Calculated properties

With r²SCAN, we obtain for MgRh2Si in #123 a spectral width of the indefinite-permittivity range of 0.00 eV and a mean imaginary dielectric constant ε₂ due to interband transitions at wavelengths of 800 to 2500 nm of 20.
With r²SCAN, we obtain for CaAg2Au4Ga in #166 a spectral width of the indefinite-permittivity range of 0.00 eV and a mean imaginary dielectric constant ε₂ due to interband transitions at wavelengths of 800 to 2500 nm of 48.
With r²SCAN, we obtain for Li5Ni3N3 in P-62m a spectral width of the indefinite-permittivity range of 0.84 eV and a mean imaginary dielectric constant ε₂ due to interband transitions at wavelengths of 800 to 2500 nm of 3.1.
Calculations on ScCu6Al6 in Immm with r²SCAN yield a spectral width of the indefinite-permittivity range of 0.00 eV and a mean imaginary dielectric constant ε₂ due to interband transitions at wavelengths of 800 to 2500 nm of 36.
Calculations on LiTaH4 in #123 with r²SCAN yield a spectral width of the indefinite-permittivity range of 0.00 eV and a mean imaginary dielectric constant ε₂ due to interband transitions at wavelengths of 800 to 2500 nm of 15.
With r²SCAN, we obtain for Mg2RhIn5 in Cmcm a spectral width of the indefinite-permittivity range of 0.00 eV and a mean imaginary dielectric constant ε₂ due to interband transitions at wavelengths of 800 to 2500 nm of 66.
With r²SCAN, we obtain for Sr3InTi2O9 in #164 a spectral width of the indefinite-permittivity range of 0.00 eV and a mean imaginary dielectric constant ε₂ due to interband transitions at wavelengths of 800 to 2500 nm of 1.2.
Calculations on Mg8Rh2Ag in #65 with r²SCAN yield a spectral width of the indefinite-permittivity range of 0.00 eV and a mean imaginary dielectric constant ε₂ due to interband transitions at wavelengths of 800 to 2500 nm of 39.
With r²SCAN, we obtain for Cu6GaGe in #25 a spectral width of the indefinite-permittivity range of 0.00 eV and a mean imaginary dielectric constant ε₂ due to interband transitions at wavelengths of 800 to 2500 nm of 31.
With r²SCAN, we obtain for Ca2Ir4ZnGa3 in P-4m2 a spectral width of the indefinite-permittivity range of 0.00 eV and a mean imaginary dielectric constant ε₂ due to interband transitions at wavelengths of 800 to 2500 nm of 39.
Calculations on LaNi3Ga4 in #123 with r²SCAN yield a spectral width of the indefinite-permittivity range of 0.00 eV and a mean imaginary dielectric constant ε₂ due to interband transitions at wavelengths of 800 to 2500 nm of 36.
With r²SCAN, we obtain for CaMg4Ga2 in #136 a spectral width of the indefinite-permittivity range of 0.00 eV and a mean imaginary dielectric constant ε₂ due to interband transitions at wavelengths of 800 to 2500 nm of 53.
Calculations on LaMgIn in #74 with r²SCAN yield a spectral width of the indefinite-permittivity range of 0.00 eV and a mean imaginary dielectric constant ε₂ due to interband transitions at wavelengths of 800 to 2500 nm of 41.
With r²SCAN, we obtain for CaAu2GaAl in I-4m2 a spectral width of the indefinite-permittivity range of 0.00 eV and a mean imaginary dielectric constant ε₂ due to interband transitions at wavelengths of 800 to 2500 nm of 28.
With r²SCAN, we obtain for HfPd4Pt3 in #71 a spectral width of the indefinite-permittivity range of 0.00 eV and a mean imaginary dielectric constant ε₂ due to interband transitions at wavelengths of 800 to 2500 nm of 49.
Calculations on LaAg5Al2 in #71 with r²SCAN yield a spectral width of the indefinite-permittivity range of 0.00 eV and a mean imaginary dielectric constant ε₂ due to interband transitions at wavelengths of 800 to 2500 nm of 45.
Calculations on SrNi2Rh in #160 with r²SCAN yield a spectral width of the indefinite-permittivity range of 0.00 eV and a mean imaginary dielectric constant ε₂ due to interband transitions at wavelengths of 800 to 2500 nm of 33.
Calculations on CaSn in Cmcm with r²SCAN yield a spectral width of the indefinite-permittivity range of 0.02 eV and a mean imaginary dielectric constant ε₂ due to interband transitions at wavelengths of 800 to 2500 nm of 5.1.
Calculations on ErRh2Si2 in #139 with r²SCAN yield a spectral width of the indefinite-permittivity range of 0.00 eV and a mean imaginary dielectric constant ε₂ due to interband transitions at wavelengths of 800 to 2500 nm of 32.
With r²SCAN, we obtain for Hf2Ir2Sn in #127 a spectral width of the indefinite-permittivity range of 0.00 eV and a mean imaginary dielectric constant ε₂ due to interband transitions at wavelengths of 800 to 2500 nm of 52.
With r2SCAN+rVV10, we obtain for NaLa4Se5 in #87 a spectral width of the indefinite-permittivity range of 0.00 eV and a mean imaginary dielectric constant ε₂ due to interband transitions at wavelengths of 800 to 2500 nm of 8.2.
Calculations on Ho2In in #194 with r²SCAN yield a spectral width of the indefinite-permittivity range of 0.00 eV and a mean imaginary dielectric constant ε₂ due to interband transitions at wavelengths of 800 to 2500 nm of 26.
Calculations on BaMg2Ag4Al in #166 with r²SCAN yield a spectral width of the indefinite-permittivity range of 0.00 eV and a mean imaginary dielectric constant ε₂ due to interband transitions at wavelengths of 800 to 2500 nm of 30.
Calculations on Ba2Rh2Ga3 in C2/m with r²SCAN yield a spectral width of the indefinite-permittivity range of 0.00 eV and a mean imaginary dielectric constant ε₂ due to interband transitions at wavelengths of 800 to 2500 nm of 34.